DFT results

HfNbAg (P4/nmm) was studied in HSE03, where its electronic density of states near the Fermi level (within about 0.2 eV) equals 0.680 states/eV per atom.
InGa3PSb3 (No. 156) (-1% uniaxial strain parallel to [1-100]) was studied in PBEsol+D3(BJ), where its electronic density of states near the Fermi level (within about 0.2 eV) equals 0.081 states/eV per atom.
Within GGA-PBEsol, BaRu2Sb2 (No. 139) is found to have an electronic density of states near the Fermi level (within about 0.2 eV) of 0.390 states/eV per atom.
HfWRuC (No. 187) (at the lattice parameters of TiWRuC) was studied in r²SCAN, where its electronic density of states near the Fermi level (within about 0.2 eV) equals 0.399 states/eV per atom.